DFT results

- trigonal CaMg₂Bi₂(0001) covered by cubic LaCd(111): r2SCAN+rVV10 with HSE06 band edges (remark: this method failed a lab check: a barrier's change between two metals on one substrate) electron barrier 0.387 eV
- TaSi₂ contact on In₂AsP(110): r2SCAN with HSE06 band edges (remark: this method failed a lab check: a barrier's change between two contacts on one III–V crystal; this method failed a lab check: a barrier's change between two nitrides or other such compounds on Si or Ge) electron barrier -0.16 eV, hole barrier 0.91 eV
- MgPt₃In₅ (space group C2/c): DFT (r2SCAN) formation energy -0.64 eV/atom
- Pt3CrO8 (space group P63mc), at 600 K: DFT (r2SCAN) cubic forces at classical thermal displacements percent of harmonic 17, four phonon percent of heat carrying phonons scattering 4, tunnelling percent of conductivity 3
- CuZnHgBSe₄ (space group I-4), -1% uniaxial strain along [100]: hybrid DFT (HSE06) theoretical band gap 1.33 eV
- KPaBr₅ (space group C2/c): r2SCAN+rVV10 shifted to the HSE06 gap refractive index at 589 nm (at 16° from c) 1.75, refractive index at 589 nm (along b) 1.80, refractive index at 589 nm (at 40° from a) 1.81
- ZrCrAl₆ (space group P4/mmm): DFT (r2SCAN) log moment slope with log volume 1.34, hydrostatic bulk modulus 105 GPa
- ScCu₅Zn₂ (space group P4/mmm): DFT (r2SCAN) colour CIELAB (L*) 76, colour CIELAB (a*) 12, colour CIELAB (b*) 4, colour CIELAB (C*) 13
- In3OCl7 (space group P3m1): r2SCAN+rVV10 shifted to the HSE06 gap onset of direct absorption at 1 per μm 4.33 eV, theoretical onset above band gap 0.12 eV, onset of direct absorption at 10 per μm 5.18 eV, direct absorption at 589 nm 0.00 per μm, efficiency of an ideal solar cell 0.5 μm thick by direct absorption 0.0 %
- CrAu₆Zn₂ (space group P-1): DFT (r2SCAN) states at the Fermi level per eV per atom of its element (Cr 3d) 0.46, states at the Fermi level per eV per atom of its element (Au 5d) 0.070, states at the Fermi level per eV per atom of its element (Zn 3d) 0.005
- Hf₂TiGeO₈ (space group Cmmm): vdW-DF theoretical band gap 1.42 eV
- Zn3BeSe4 (space group I-42m), electrons: HSE06+SOC highest power factor over relaxation time (300 K) 1.6 ×10¹⁰ W/(m K² s), highest power factor over relaxation time (600 K) 4.4 ×10¹⁰ W/(m K² s), highest power factor over relaxation time (900 K) 8.0 ×10¹⁰ W/(m K² s)